DFT results

Formula, Symmetry, Method, Remark, Result
KYbP3O9, "P-6c2, no. 188", r2SCAN, "may be too low, without LO-TO splitting", ω_max 1296 cm^-1
CrTeS, F-43m, r2SCAN, -, Vzz(S) -3.75 ×10²¹ V/m²; EFG asymmetry parameter η at the S site 0.76; magnitude of the S quadrupole coupling constant 6.29 MHz; highest S NQR frequency 3.43 MHz
AgZn2GaO4, "I-42m, no. 121", SevenNet-0 (machine-learned potential), -, lowest zone-centre optic mode frequency (negative when imaginary) 66.57 cm^-1
RaMnP2O7, P-1, r2SCAN+U, -, bulk-to-shear modulus ratio 2.04; speed of longitudinal sound waves 4.33 km s⁻¹; shear wave velocity 2.36 km s⁻¹; average acoustic velocity 2.63 km s⁻¹; Debye temperature 326 K; amorphous limit of the lattice thermal conductivity 0.87 W/(m·K)
HfPd9Al2, "P4/mmm, no. 123", r2SCAN, -, theoretical bandgap 0.0 eV
PtAg8, "I4/mmm, no. 139", GFN1-xTB (tight binding), -, lowest zone-centre optic mode frequency (negative when imaginary) 77.79 cm^-1
CaCuO2, C2/m, r2SCAN, -, V/N 12 Å³ per atom
SrY2Se4, "Pnma, no. 62", r2SCAN+rVV10, -, bulk modulus B 56 GPa